Simulation summary

Formula	Symmetry	System	Functional	Remark	Result
monoclinic BiIn$_{2}$SbTe$_{4}$	P2/m, no. 10	neutral In-on-Bi antisite, vs. pure elements, 32 atoms/cell	r²SCAN+D3(BJ)	doubtful	formation energy -0.58 eV
MgCdSe2	Cm	-	r²SCAN and r²SCAN+rVV10	signs depend on the cell's orientation	Pockels coefficient (r23) -0.66 pm/V; Pockels coefficient (r42) -0.55 pm/V; Pockels coefficient (r53) 0.20 pm/V; Pockels coefficient (r31) 0.17 pm/V